Computed values

PBE+D3(BJ) gives Sn$_3$TiS$_8$ (Pm, No. 6) a conventional cell volume of 259.9 Å³, a number of formula units Z of 1 and a volume per atom of 21.66 Å³. DFT (PBEsol) gives Ni$_4$Y$_2$MgGe$_3$ (P$\bar{4}$m2, No. 115) a unit cell volume of 158.9 Å³, a number of formula units Z of 1 and a volume per atom of 15.89 Å³.